Calculated properties

Rb4OBrI (I4mm) by PBEsol → volume 37.4 Å³ per atom
Pb2Ti3O8 (C2/m) by r2SCAN+rVV10 → electron mass (along b) 1.1 m_e, electron mass (at 27° from a) 1.7 m_e, electron mass (at 27° from the normal to the ab plane) 4.2 m_e